Simulation summary

Compound & Space group & Theory & Remark & Result \\
\hline
Co1 Ni1 P4 W2 & P$\bar{3}$m1 & r²SCAN & metallic, and in good metals electrons carry most of the heat & κ$_{el}$ at 300 K from the Wiedemann–Franz relation 22 W/m-K; B/G 1.63; longitudinal speed of sound 6.43 km/s; transverse sound velocity 3.74 km/s; average sound speed v$_{avg}$ 4.15 km/s; Debye temperature 522 K; minimum lattice thermal conductivity κ$_{min}$ 1.4 W/m-K \\
ω-FeCu$_2$Al$_7$ & - & r²SCAN & metallic, and in good metals electrons carry most of the heat & electronic thermal conductivity at 300 K from the Wiedemann–Franz law (PBEsol) 21 W/m-K; B/G 1.54; longitudinal speed of sound 7.30 km/s; transverse sound velocity 4.31 km/s; average sound speed v$_{avg}$ 4.78 km/s; Debye temperature 585 K; minimum lattice thermal conductivity κ$_{min}$ 1.5 W/m-K \\